DFT results

In5AtBr4 [C2/m]
functional: r²SCAN+rVV10
calculated energy gap: 0.91 eV

BaTm2O4 [Pnma], at 600 K
functional: r2SCAN
median velocity of phonons carrying heat along the worst-conducting direction: 2.1 km s⁻¹
τ_median of heat carriers along the axis of smallest κ: 12 ps

Hf2Ni4ZnGa [P-3m1], +0.8% uniaxial strain along [1-100]
functional: r2SCAN
mean transverse strain ε_trans: -0.267 %

Sr2CaSnO [P4/mmm, #123]
functional: r²SCAN+rVV10
B0: 54 GPa